Computed values

Calculations on the Ba-Yb-Sn compound BaYbSn (Pnma, No. 62) with DFT-PBE yield a volume of the conventional unit cell of 452.0 Å³ and a number of atoms in the cell of 12. With DFT-HSE06, we obtain for Sc3Ag3Te2Se4 (C2/m, No. 12) a unit cell volume of 563.3 Å³ and a number of formula units Z of 2. Calculations on cesium phosphide (CsP2) (R-3m, No. 166) with DFT-r2SCAN yield a conventional cell volume (hexagonal axes, Z = 9) of 917.5 Å³ and a volume per atom of 33.98 Å³. Calculations on lanthanum cobalt antimonide (LaCoSb3) (C2/m, No. 12) with MACE-MPA-0 (machine-learned potential) yield a unit-cell volume of 501.7 Å³, a number of atoms in the cell of 20 and a volume per atom of 25.09 Å³.